DFT results

Crystal & Space group & System & Method & Remark & Result \\
\hline
orthorhombic CuHgI3 & C2221, orthorhombic & - & r²SCAN+rVV10 & - & enthalpy of formation -0.27 eV per atom \\
orthorhombic CsSmCdTe3 & Cmcm, orthorhombic & - & r²SCAN+rVV10 & - & first moment of the normalized cesium partial phonon density of states 53 cm⁻¹; first moment of the normalized samarium partial phonon density of states 91 cm⁻¹; first moment of the normalized cadmium partial phonon density of states 98 cm⁻¹; first moment of the normalized tellurium partial phonon density of states 96 cm⁻¹ \\
tetragonal Hf3Fe2Rh & P4/mmm, tetragonal & - & r²SCAN & - & Hf 5d projected DOS at the Fermi level (states/eV per Hf atom) 0.32; Fe 3d projected DOS at the Fermi level (states/eV per Fe atom) 0.41; Rh 4d projected DOS at the Fermi level (states/eV per Rh atom) 0.40 \\
AgAlGe2O6 & C2/c & Si on Al's site, in equilibrium with the phases into which the crystal would decompose & r²SCAN with HSE06 band edges & further charges may be stable & defect formation energy at the valence band maximum (q = -1) 5.08 eV \\
tetragonal Pd6AuSb & P4/mmm, tetragonal & - & r²SCAN & - & bare plasma frequency ω_pl 4.51 eV; rms electron group velocity at E_F 4.08 ×10⁵ m/s; product of electrical resistivity ρ and carrier mean free path λ 11.6 ×10⁻¹⁶ Ω m²; min. plasma freq. 4.49 eV; plasma frequency along the direction where it is highest 4.56 eV; resistivity scaling figure of merit ρλ for the best axis 11.4 ×10⁻¹⁶ Ω m² \\
rhombohedral ordered Sr0.5Ca0.5SO4 & R-3, rhombohedral & uniaxial strain ε = -1.6% along [0001] & MVS & - & electron band mass 0.49 m_0 \\
monoclinic Sr2Mg3Rh2 & C2/m, monoclinic & - & r²SCAN & - & ħω_p (intraband, unscreened) 3.79 eV; unscreened plasma energy (minimum over polarisation directions) 3.36 eV; energy of the lowest plasmon mode 6.46 eV; −ε_1/ε_2 at 633 nm 0.50; α_s (opaque sample) 38 %; visible transmittance T_vis at a film thickness of 10 nm 37 % \\
triclinic ZnAl2Se3S(001) surface & P1, triclinic & terminated by a half layer of Al over Se, from the bulk band edges & HSE06 & - & surface electron affinity (EA) 4.57 eV \\
orthorhombic Sr4BiNTe & Cmcm, orthorhombic & - & r²SCAN+rVV10 & - & pressure derivative of the band gap -66.1 meV/GPa; theoretical bandgap volume deformation potential α_V 2.77 eV; theoretical dE_g^dir/d ln V 2.62 eV; modulus of hydrostatic compression 41.8 GPa \\
WNi2Ir2 & C2/m & - & r²SCAN & - & smallest nickel–nickel separation d_min 2.56 Å; smallest iridium–iridium separation d_min 2.59 Å; distance between the nearest tungsten and nickel atoms 2.59 Å \\
monoclinic ordered ZnGeAs0.5P1.5 & C2, monoclinic & temperature: 300, mass of: As, mass: 31.0 & Boltzmann equation in r²SCAN, with As's mass set to 31 & - & off-diagonal share of the phonon thermal conductivity at 300 K from r2SCAN Boltzmann transport with one atomic species assigned a different mass 0.00 %; r2SCAN BTE 4ph share of heat-carrying phonon scattering at T = 300 K with mass substitution on one element 9.0 %; phonon MFP at 50% κ_L accumulation at 300 K from the r2SCAN BTE with the atomic mass of one element modified 446.7 nm; lattice thermal conductivity along the a axis at 300 K from the Boltzmann transport equation in r2SCAN with the atomic mass of one element changed 38.34 W/(m·K); r2SCAN lattice thermal conductivity κ_lat in the b direction at 300 K from the Boltzmann transport equation with one element's mass altered 34.58 W/(m·K); phonon thermal conductivity in the c direction at 300 K from the BTE with r2SCAN force constants and one element assigned a different mass 38.10 W/(m·K) \\
Mo6Os & C2/m & - & r²SCAN & - & G 114 GPa; E 301 GPa \\